Calculations on Y5Ga2 (C2/c) with DFT-r2SCAN yield a mean Bader charge (Y) of 1.10 e and a mean Bader charge (Ga) of -2.75 e.